Task: estimate the r2SCAN+rVV10 result for C26H20FeN10O4S2 [P-1, no. 2].
Answer: ΔE_hull 267 meV atom⁻¹, cohesive energy 5.13 eV atom⁻¹ and crystal density 1.62 g/cm^3

Task: estimate the r2SCAN+rVV10 result for Ag(O2)F [Cmcm, no. 63].
Answer: ΔE_hull 70 meV atom⁻¹, cohesive energy 2.99 eV atom⁻¹ and crystal density 5.09 g/cm^3